Simulation summary

compound; space group; functional; lowest optical phonon at the zone centre (negative if imaginary) [cm⁻¹]
GaIn2AlN4; Cmmm; PBEsol; -153.0